Computed values

Q: What does HSE12s give for VPb2Br6 (C2/m, No. 12) (fixed VPb2I6 cell)?
A: The calculated energy gap is 3.25 eV.

Q: What does r2SCAN+rVV10 give for AuCrSnTe5 (Cm, No. 8)?
A: The calculated energy gap is 0.00 eV.

Q: What does HSE06 give for Ag2SnSeS2 (Cc, No. 9)?
A: The calculated energy gap is 0.99 eV.

Q: What does r2SCAN give for SrNi4Si (Cmcm)?
A: The calculated energy gap is 0.00 eV.